LaTiIr in P4/nmm, tetragonal by DFT-r2SCAN -> distance to the convex hull 15 meV/atom, cohesive energy of the solid 5.97 eV per atom, DOS at E<sub>F</sub> 1.26 per eV per atom, bare Sommerfeld coefficient 8.88 mJ/(mol K²), theoretical density 9.40 g cm⁻³, formation enthalpy with spin-orbit coupling -0.728 eV per atom
Hf<sub>2</sub>MoZn in P4/mmm, tetragonal by DFT-r2SCAN -> distance to the convex hull 6 meV/atom, cohesive energy of the solid 5.15 eV per atom, DOS at E<sub>F</sub> 0.81 per eV per atom, bare Sommerfeld coefficient 7.68 mJ/(mol K²), theoretical density 11.83 g cm⁻³, formation enthalpy with spin-orbit coupling -0.200 eV per atom
ScPdZn2 in Cmcm by DFT-r2SCAN -> distance to the convex hull 34 meV/atom, cohesive energy of the solid 3.32 eV per atom, DOS at E<sub>F</sub> 0.53 per eV per atom, bare Sommerfeld coefficient 5.00 mJ/(mol K²), theoretical density 7.05 g cm⁻³
SnS in Amm2 by r2SCAN+rVV10 -> distance to the convex hull 96 meV/atom, cohesive energy of the solid 3.70 eV per atom, DOS at E<sub>F</sub> 0.04 per eV per atom, bare Sommerfeld coefficient 0.20 mJ/(mol K²), theoretical density 4.88 g cm⁻³, formation enthalpy with spin-orbit coupling -0.417 eV per atom [experiment: SnS (Pnma): cohesive energy = 682 kJ/mol, or 3.53 eV per atom (heats of formation), formation enthalpy = -100 kJ/mol (298 K); SnS (herzenbergite, Pnma): density = 5.197 g/cm³ (calculated from X-ray cell)]
ZnSiAsP in I2<sub>1</sub>2<sub>1</sub>2<sub>1</sub>, orthorhombic by DFT-r2SCAN -> heat capacity at constant volume (50 K) 19.2 J/(mol K), heat capacity at constant volume (100 K) 44.8 J/(mol K), heat capacity at constant volume (200 K) 74.8 J/(mol K), heat capacity at constant volume (298 K) 86.4 J/(mol K), heat capacity at constant volume (600 K) 96.0 J/(mol K), heat capacity at constant volume (1000 K) 98.4 J/(mol K)
Y<sub>3</sub>Mg<sub>3</sub>CuAuGa in P-6, hexagonal by DFT-r2SCAN -> distance to the convex hull 13 meV/atom, cohesive energy of the solid 3.58 eV per atom, DOS at E<sub>F</sub> 0.61 per eV per atom, bare Sommerfeld coefficient 12.87 mJ/(mol K²), theoretical density 5.56 g cm⁻³, formation enthalpy with spin-orbit coupling -0.525 eV per atom
Hf4AuC2Bi in P-6m2 by DFT-r2SCAN -> distance to the convex hull 72 meV/atom, cohesive energy of the solid 6.51 eV per atom, DOS at E<sub>F</sub> 0.56 per eV per atom, bare Sommerfeld coefficient 10.48 mJ/(mol K²), theoretical density 13.79 g cm⁻³, formation enthalpy with spin-orbit coupling -0.710 eV per atom
VPd<sub>2</sub>Ag in P4/mmm, tetragonal by PBEsol+DMFT -> γ 12.644 mJ/(mol K²)
Zr<sub>5</sub>CS<sub>5</sub> in C2/m, monoclinic by DFT-r2SCAN -> distance to the convex hull 62 meV/atom, cohesive energy of the solid 6.31 eV per atom, DOS at E<sub>F</sub> 0.28 per eV per atom, bare Sommerfeld coefficient 7.4 mJ/(mol K²), theoretical density 5.16 g cm⁻³
Am<sub>3</sub>Si<sub>4</sub> in Immm, orthorhombic by DFT-r2SCAN -> distance to the convex hull 0.0 meV/atom, cohesive energy of the solid 4.26 eV per atom, DOS at E<sub>F</sub> 0.60 per eV per atom, bare Sommerfeld coefficient 9.94 mJ/(mol K²), theoretical density 9.14 g cm⁻³, formation enthalpy with spin-orbit coupling -0.637 eV per atom
Sr<sub>2</sub>AgRhO<sub>6</sub> in P2<sub>1</sub>/c, monoclinic by DFT-r2SCAN -> distance to the convex hull 56 meV/atom, cohesive energy of the solid 4.47 eV per atom, DOS at E<sub>F</sub> 0.18 per eV per atom, bare Sommerfeld coefficient 4.3 mJ/(mol K²), theoretical density 6.06 g cm⁻³
CoGeN<sub>2</sub> in P6<sub>3</sub>/mmc, hexagonal by PBEsol+DMFT -> γ 5.448 mJ/(mol K²)
Mg<sub>6</sub>InBi<sub>5</sub> in P-1, triclinic by r2SCAN+rVV10 -> distance to the convex hull 122 meV/atom, cohesive energy of the solid 2.33 eV per atom, DOS at E<sub>F</sub> 0.31 per eV per atom, bare Sommerfeld coefficient 8.6 mJ/(mol K²), theoretical density 6.67 g cm⁻³, formation enthalpy with spin-orbit coupling -0.137 eV per atom
Ti<sub>2</sub>NiAl<sub>3</sub> in P6<sub>3</sub>/mmc, hexagonal, (10-10) surface, 8.8-Å-thick slab by PBEsol+DMFT -> γ 25.314 mJ/(mol K²)
ordered ZrGe<sub>0.125</sub>Si<sub>0.875</sub> in P-1, triclinic by r2SCAN, quasi-harmonic to first order, at constant pressure, with the electrons' part, if any -> C<sub>p</sub>(300 K) from r2SCAN 45.0 J/(mol K)
PrCr2Si2C in P4/mmm by DFT-r2SCAN -> heat capacity at constant volume (50 K) 16.8 J/(mol K), heat capacity at constant volume (100 K) 56.4 J/(mol K), heat capacity at constant volume (200 K) 106.2 J/(mol K), heat capacity at constant volume (298 K) 126.0 J/(mol K), heat capacity at constant volume (600 K) 142.8 J/(mol K), heat capacity at constant volume (1000 K) 147.0 J/(mol K)
HgH<sub>4</sub>Se in P-1, triclinic by r2SCAN+rVV10 -> distance to the convex hull 114 meV/atom, cohesive energy of the solid 2.10 eV per atom, DOS at E<sub>F</sub> 0.09 per eV per atom, bare Sommerfeld coefficient 1.20 mJ/(mol K²), theoretical density 5.20 g cm⁻³, formation enthalpy with spin-orbit coupling 0.027 eV per atom
Hf<sub>2</sub>Co<sub>6</sub>B in Fm-3m, cubic, (111) surface, 8.6-Å-thick slab by PBEsol+DMFT -> γ 37.764 mJ/(mol K²)
TiPt4Al in Cmmm, +1% biaxial strain in the (001) plane by PBEsol+DMFT -> γ 6.516 mJ/(mol K²)
HfNb<sub>3</sub>CN<sub>3</sub> in P3m1, trigonal by PBEsol+DMFT -> γ 10.096 mJ/(mol K²)
Ti<sub>4</sub>Ta<sub>2</sub>C<sub>5</sub> in C2/m, monoclinic by DFT-r2SCAN -> distance to the convex hull 0.0 meV/atom, cohesive energy of the solid 7.57 eV per atom, DOS at E<sub>F</sub> 0.32 per eV per atom, bare Sommerfeld coefficient 8.2 mJ/(mol K²), theoretical density 8.09 g cm⁻³, formation enthalpy with spin-orbit coupling -0.959 eV per atom
Pd<sub>3</sub>Ag<sub>2</sub>Ga<sub>8</sub> in P2/m, monoclinic by DFT-r2SCAN -> distance to the convex hull 80 meV/atom, cohesive energy of the solid 3.38 eV per atom, DOS at E<sub>F</sub> 0.30 per eV per atom, bare Sommerfeld coefficient 9.1 mJ/(mol K²), theoretical density 8.10 g cm⁻³
Zr<sub>2</sub>TlC MAX phase by DFT-r2SCAN -> heat capacity at constant volume (50 K) 25.6 J/(mol K), heat capacity at constant volume (100 K) 51.2 J/(mol K), heat capacity at constant volume (200 K) 75.2 J/(mol K), heat capacity at constant volume (298 K) 85.6 J/(mol K), heat capacity at constant volume (600 K) 95.6 J/(mol K), heat capacity at constant volume (1000 K) 98.0 J/(mol K)
Ni2Al3 in P63/mmc, at 6 GPa by PBEsol+DMFT -> γ 5.155 mJ/(mol K²)
YbNb<sub>2</sub>O<sub>6</sub> in C2/m, monoclinic by DFT-r2SCAN -> distance to the convex hull 37 meV/atom, cohesive energy of the solid 6.66 eV per atom, DOS at E<sub>F</sub> 0.46 per eV per atom, bare Sommerfeld coefficient 9.81 mJ/(mol K²), theoretical density 6.16 g cm⁻³, formation enthalpy with spin-orbit coupling -3.112 eV per atom
La<sub>5</sub>PdGa<sub>2</sub> in Pbam, orthorhombic by DFT-r2SCAN -> distance to the convex hull 44 meV/atom, cohesive energy of the solid 4.22 eV per atom, DOS at E<sub>F</sub> 1.02 per eV per atom, bare Sommerfeld coefficient 19.20 mJ/(mol K²), theoretical density 6.52 g cm⁻³
TiMnPdCd in Pmmm, orthorhombic by PBEsol+DMFT -> γ 45.32 mJ/(mol K²)
LaGe<sub>5</sub> in Immm, orthorhombic by DFT-r2SCAN -> S<sub>vib</sub>(50 K) 36.0 J/(mol K), S<sub>vib</sub>(100 K) 100.2 J/(mol K), S<sub>vib</sub>(200 K) 190.2 J/(mol K), S<sub>vib</sub>(298 K) 246.6 J/(mol K), S<sub>vib</sub>(600 K) 349.8 J/(mol K), S<sub>vib</sub>(1000 K) 426.0 J/(mol K)
Hf<sub>6</sub>Zn<sub>5</sub>In in Immm, orthorhombic by DFT-r2SCAN -> distance to the convex hull 53 meV/atom, cohesive energy of the solid 4.19 eV per atom, DOS at E<sub>F</sub> 0.52 per eV per atom, bare Sommerfeld coefficient 14.6 mJ/(mol K²), theoretical density 11.42 g cm⁻³, formation enthalpy with spin-orbit coupling -0.197 eV per atom
Sc<sub>2</sub>RhGeSi in C2/m, monoclinic by DFT-r2SCAN -> distance to the convex hull 5 meV/atom, cohesive energy of the solid 5.47 eV per atom, DOS at E<sub>F</sub> 0.48 per eV per atom, bare Sommerfeld coefficient 5.65 mJ/(mol K²), theoretical density 5.62 g cm⁻³
SrRhPdGa2 in P4/nmm by DFT-r2SCAN -> distance to the convex hull 35 meV/atom, cohesive energy of the solid 4.14 eV per atom, DOS at E<sub>F</sub> 0.50 per eV per atom, bare Sommerfeld coefficient 5.90 mJ/(mol K²), theoretical density 7.46 g cm⁻³
LaY<sub>3</sub>O<sub>6</sub> in C2, monoclinic by DFT-r2SCAN -> heat capacity at constant volume (50 K) 28 J/(mol K), heat capacity at constant volume (100 K) 86 J/(mol K), heat capacity at constant volume (200 K) 169 J/(mol K), heat capacity at constant volume (298 K) 206 J/(mol K), heat capacity at constant volume (600 K) 237 J/(mol K), heat capacity at constant volume (1000 K) 245 J/(mol K)